DFT results

Crystal; Symmetry; Functional; Result
SrCF; C2/m; r2SCAN; "frequency of the strongest IR mode 224 cm-1; intensity of the strongest infrared line 233 km/mol; total IR intensity 719 km/mol; highest LO frequency of the IR-active modes 374 cm-1"
BaMg2Sb2; P-3m1; AFQMC on cohesion (against r2SCAN+rVV10); AFQMC correction to the cohesive energy -0.14 eV/atom